First-principles data

Formula & Symmetry & Case & Functional & Remark & Result \\
\hline
monoclinic YCu$_{2}$F$_{6}$ & C2/m & - & r²SCAN+U & - & magnetisation 0.096 T; spin polarisation at Fermi level -100 % \\
tetragonal MgFeAlO$_{4}$ & P4$_{1}$22 & - & r²SCAN+U & - & electron density of states mass 8.6 m_e; effective density of conduction states at 300 K 6.3e+20 per cm³; distance to the next conduction band of its spin 0.07 eV; hole mass 5.7 m_e; hole density of states mass 11 m_e; effective density of valence states at 300 K 8.8e+20 per cm³ \\
rhombohedral YScN$_{2}$ & R$\bar{3}$m & - & HSE06+SOC & - & undoped conductivity over relaxation time (600 K) 0.00079 ×10¹⁸ per Ω m s; undoped conductivity over relaxation time (900 K) 0.033 ×10¹⁸ per Ω m s \\
monoclinic CaGe$_{2}$VO$_{7}$ & C2 & - & r²SCAN+U & - & mean spins with what they induce (V) 1 μB \\
cubic Ca$_{3}$Ni$_{6}$Zn$_{2}$ & Im$\bar{3}$m & - & r²SCAN & - & quadrupole coupling size (Ni) 8.57 MHz; highest NQR line (Ni) 4.43 MHz; field gradient Vzz (Zn) 9.23 ×10²¹ V/m²; field gradient's asymmetry (Zn) 0.00; quadrupole coupling size (Zn) 27.2 MHz; highest NQR line (Zn) 8.17 MHz \\
monoclinic Si$_{6}$Sb$_{3}$As & Pm & - & HSE06+D3 & - & net magnetic moment 0.00 μB per atom \\
amorphous Y0.8Hf0.2O1.16N0.29 on GaN & - & - & r²SCAN with hybrid band edges & a learned potential made the glass; this method failed a lab check: barrier for electrons & electron barrier 1.428 eV \\
orthorhombic AgPSe & Pnma & - & GGA-PBEsol & - & formation energy -0.03 eV per atom \\
monoclinic C$_{14}$H$_{4}$N$_{4}$O$_{2}$S$_{2}$ & P2$_{1}$/c & - & HSE06 & - & calculated band gap 2.11 eV \\
Ta5CrMn6 & Immm & - & r²SCAN & - & density of states within about 0.4 eV of the Fermi level 0.543 states/eV per atom \\
tetragonal TiFeRh$_{2}$ & P4/mmm & - & r²SCAN & - & volume 13.8 Å³ per atom \\
orthorhombic HgGaAsCl$_{2}$ & Fddd & - & r²SCAN & - & bulk modulus 26 GPa \\
monoclinic SrAgScS$_{3}$ & P2$_{1}$/m & - & r²SCAN & - & energy above hull 45 meV/atom; cohesive energy 4.67 eV/atom; density 4.27 g/cm³ \\
La₂YSnO & P4/mmm, no. 123 & - & r²SCAN & - & unscreened plasma energy of free electrons 3.91 eV; least unscreened plasma energy over polarisations 3.79 eV; lowest plasmon 12.90 eV; sunlight absorbed by an opaque piece 45 %; daylight through a 10 nm film 35 %; width of hyperbolic range 0.00 eV \\
amorphous Hf54Si36Al10 oxide & - & - & r²SCAN+rVV10 & a learned potential made the glass; this method failed its lab check; its conductivities tend to be low & Allen-Feldman thermal conductivity at 300 K 0.673 W/(m K); thermal diffusivity at 300 K 0.300 mm²/s \\
Cd4ZnSTe4 & R3m & - & HSE06 & - & calculated smallest direct gap 1.175 eV \\
tetragonal Mg$_{30}$ZnMnO$_{32}$ & P4/mmm & - & r²SCAN+U & - & formation energy -2.96 eV per atom \\
BaAl2O4 & Ama2 & - & r²SCAN & - & mean on site force constant (Ba) 89 N/m; mean on site force constant (Al) 479 N/m; mean on site force constant (O) 269 N/m \\
orthorhombic La$_{2}$ZnGe$_{3}$ & Pmm2 & - & r²SCAN & - & permittivity at 633 nm (ε1) -0.06; permittivity at 633 nm (ε2) 17 \\
orthorhombic Y$_{3}$Mn$_{2}$Sn$_{7}$ & Cmmm & - & r²SCAN & - & mean Bader charge (Y) 1.63 e; mean Bader charge (Mn) 0.09 e; mean Bader charge (Sn) -0.72 e \\
rhombohedral SrSc$_{3}$S$_{4}$ & R$\bar{3}$m & - & r²SCAN & - & bulk modulus 90 GPa \\
orthorhombic distrontium silicide & Pnma & boron at the silicon position (B$_\text{Si}$), in the growth that favours it most & r²SCAN with HSE06 band edges & - & formation energy with Fermi level at valence band top (charge +3) 1.61 eV; formation energy with Fermi level at valence band top (charge +2) 1.33 eV; formation energy with Fermi level at valence band top (charge +1) 1.90 eV; formation energy with Fermi level at valence band top (charge 0) 2.25 eV; formation energy with Fermi level at valence band top (charge -1) 2.95 eV \\
Lu2Ru0.75Ti1.25O7 & Fd-3m & random alloy & r²SCAN & - & mixing energy 9.1 meV/atom; interaction parameter 0.213 eV per shared site; density 7.89 g/cm³; volume above Vegard's law 0.1 % \\
monoclinic La$_{2}$MgNbO$_{6}$ & P2$_{1}$/c & - & r²SCAN & - & electrons per atom (filled shells, La 5d) 1.2; band centre from the valence band top (filled shells, La 5d) -5.82 eV; electrons per atom (filled shells, La 4f) 0.2; band centre from the valence band top (filled shells, La 4f) -4.49 eV; electrons per atom (filled shells, Nb 4d) 2.7; band centre from the valence band top (filled shells, Nb 4d) -5.46 eV \\